Calculated properties

* Ca2TaMoO6 (space group P21/c): r2SCAN conventional cell volume (Z = 2) 243.2 Å³, volume per atom 12.16 Å³
* tetragonal Li₂AgBiS₄ (space group I4̄2m): optPBE-vdW conventional cell volume (Z = 2) 378.0 Å³
* Rb2NbSeBr3Cl2 (space group Fmm2): mBEEF conventional cell volume 1201 Å³, number of atoms in the cell 36
* orthorhombic Sn₂SiGeO₈ (space group Pmmm): r2SCAN conventional cell volume 249.0 Å³, number of formula units Z 2, volume per atom 10.38 Å³
* monoclinic Rb₂O₆BrCl (space group Cm): SevenNet-l3i5 (machine-learned potential) conventional cell volume 393.2 Å³, number of formula units Z 2
* rhombohedral Cs₂K₂HgAs₂ (space group R3̄m): r2SCAN+rVV10 conventional cell volume (hexagonal axes) 882.0 Å³, number of atoms in the cell 21
* orthorhombic Pb₂SeTe (space group Pmm2): PBEsol conventional cell volume 125.0 Å³, number of formula units Z 1
* tetragonal Sr₃SiO₅ (space group I4/mcm): r2SCAN conventional cell volume 509.8 Å³, number of formula units Z 4, volume per atom 14.16 Å³
* tetragonal AgAlSnS₄ (space group I4̄): HSE06 conventional cell volume (14 atoms) 342.8 Å³
* tetragonal Sr₂Co₄GaSi₃ (space group P4mm): r2SCAN conventional cell volume (Z = 1) 168.6 Å³, volume per atom 16.86 Å³
* tetragonal Ba₄SSe₃ (space group P4/mmm): r2SCAN conventional cell volume (8 atoms) 286.8 Å³
* tetragonal SrCdCr₂O₈ (space group I4̄m2): PBEsol conventional cell volume 337.0 Å³, number of formula units Z 2